DFT results

Task: estimate the PBE result for rock-salt tantalum carbide (Fm-3m, #225).
Answer: unit cell volume 89.88 Å³ and number of formula units Z 4